formula; space group; case; experiment; method; remark; result
MgHgF4; P21/c; -; -; r²SCAN; -; "mass density 6.65 g/cm³; energy above the lowest-energy combination of other phases 36 meV atom⁻¹; cohesive energy per atom 3.64 eV per atom"
TiMnH; P4/nmm; -; -; r²SCAN; -; "mass density 5.35 g/cm³; cohesive energy per atom 3.69 eV per atom; DOS at E_F 0.53 per eV per atom"
monoclinic AgAl4; C2/m, #12; -; -; GGA-PBEsol; -; "mass density 4.395 g/cm³; mean NN distance 2.801 angstrom; unit-cell edge length a 9.383 angstrom; lattice parameter b 2.852 angstrom; lattice parameter c 7.009 angstrom; angle between the a and c axes of the conventional cell 119.6 deg"
orthorhombic Y2Sc2BiTe3; Cmmm, #65; -; -; r²SCAN; -; "mass density 6.350 g/cm³; mean NN distance 3.029 angstrom; unit-cell edge length a 8.591 angstrom; lattice parameter b 12.20 angstrom; lattice parameter c 4.291 angstrom; average distance from Sc to its 6 nearest neighbors 3.040 angstrom"
trigonal Ti16B; P-3m1, #164; spin polarization neglected; -; r²SCAN; -; "mass density 4.49 g/cm³; cohesive energy per atom 4.78 eV per atom; DOS at E_F 0.618 per eV per atom"
GeSi2As3; Cm; -; -; r2SCAN+D4; -; "mass density 4.18 g/cm³; energy above the lowest-energy combination of other phases 18 meV atom⁻¹"
monoclinic Ba8Ag2As; Cm, #8; -; -; r²SCAN; -; mass density 4.25 g/cm³
monoclinic AgCuO2; C2/m, #12; -; -; r²SCAN; -; "mass density 6.79 g/cm³; energy above the lowest-energy combination of other phases 34 meV atom⁻¹; cohesive energy per atom 3.59 eV per atom; DOS at E_F 0.19 per eV per atom"
orthorhombic ScTiCu; Cmmm, #65; -; -; GGA-PBEsol; -; "mass density 5.191 g/cm³; mean NN distance 2.722 angstrom; unit-cell edge length a 4.294 angstrom; lattice parameter b 10.77 angstrom; lattice parameter c 4.325 angstrom; Sc-site bond length averaged over the 12 nearest neighbours 2.914 angstrom"
YAgSnSe3; Cmcm; -; -; r²SCAN; -; mass density 6.13 g/cm³
rhombohedral Pt8PTe7; R3m, #160; -; -; r²SCAN; -; "mass density 11.03 g/cm³; energy above the lowest-energy combination of other phases 45 meV atom⁻¹; cohesive energy per atom 4.42 eV per atom; DOS at E_F 0.45 per eV per atom"
orthorhombic ScAgGa6; Cmmm, #65; -; -; r²SCAN; -; mass density 6.66 g/cm³
SrHg2In2; I4/mmm; -; -; r2SCAN+rVV10; -; "mass density 8.98 g/cm³; energy above the lowest-energy combination of other phases -10 meV atom⁻¹; cohesive energy per atom 2.18 eV per atom; DOS at E_F 0.38 per eV per atom"
rock-salt lead telluride; Fm-3m, #225; -; density 8.2 g/cm³ (altaite), cohesive energy 465 kJ/mol (heats of formation); r2SCAN+rVV10; -; "mass density 8.13 g/cm³; energy above the lowest-energy combination of other phases -282 meV atom⁻¹; cohesive energy per atom 3.29 eV per atom"
rhombohedral ordered Ga0.5Al0.25In0.25O; R-3m, #166; 1/1 superlattice; -; r²SCAN; -; "mass density 5.905 g/cm³; mean NN distance 2.022 angstrom; unit-cell edge length a 2.991 angstrom; lattice parameter c 37.59 angstrom; average distance from Al to its 6 nearest neighbors 1.961 angstrom; average distance from In to its 6 nearest neighbors 2.122 angstrom"
orthorhombic ScCuIn2; Cmcm, #63; -; -; r²SCAN; -; "mass density 7.12 g/cm³; energy above the lowest-energy combination of other phases 58 meV atom⁻¹; cohesive energy per atom 3.51 eV per atom; DOS at E_F 0.44 per eV per atom"
nickel-zirconium glass (81 at.% Ni and 19 at.% Zr); -; -; -; r²SCAN; a learned potential made the glass; ρ 8.58 g/cm³
Ta-Ga-O glass (cation ratio Ta:Ga = 58:42); -; -; -; r2SCAN+rVV10; a learned potential made the glass; "ρ 6.711 g/cm³; Young's modulus 94.414 GPa; average cation coordination number 5.182; bond length (mean) 1.937 angstrom; energy of formation -2.647 eV per atom"
tetragonal Ni3Fe4; I4/mmm, #139; -; -; GGA-PBEsol; -; "mass density 8.620 g/cm³; mean NN distance 2.413 angstrom; unit-cell edge length a 2.853 angstrom; lattice parameter c 18.90 angstrom; Ni-site bond length averaged over the 8 nearest neighbours 2.424 angstrom"
orthorhombic YSI; Pmmn, #59; -; YSI (hexagonal): density 4.03 g/cm³ (X-ray density); rev-vdW-DF2; -; "mass density 4.06 g/cm³; energy above the lowest-energy combination of other phases 1 meV atom⁻¹"
tetragonal Mn3Pt; P-4m2, #115; -; -; r²SCAN; -; "mass density 10.25 g/cm³; cohesive energy per atom 4.31 eV per atom; DOS at E_F 0.59 per eV per atom"
monoclinic ordered W0.5Mo0.5O3; P21/m, #11; -; -; r2SCAN+U+rVV10; -; "mass density 6.36 g/cm³; energy above the lowest-energy combination of other phases 53 meV atom⁻¹"
rhombohedral Sc4TiN4; R-3m, #166; -; -; r²SCAN; -; "mass density 4.23 g/cm³; energy above the lowest-energy combination of other phases 81 meV atom⁻¹; cohesive energy per atom 6.31 eV per atom; DOS at E_F 0.44 per eV per atom"
cubic AcB6; Pm-3m, #221; -; -; r²SCAN; -; "mass density 6.53 g/cm³; energy above the lowest-energy combination of other phases -264 meV atom⁻¹; cohesive energy per atom 6.42 eV per atom; DOS at E_F 0.10 per eV per atom"